formula, space group, case, method, result
strontium lead selenide SrPbSe2, P4/mmm, "(110) face, d_slab = 12.3 Å", BLYP, calculated VBM–CBM gap 1.5 eV
Rh-Zn-Sn compound RhZnSn, F-43m, "neutral native zinc interstitial, periodic cell with 24 atoms", DFT (PBEsol), electronic density of states near the Fermi level (within about 0.4 eV) 0.414 states/eV per atom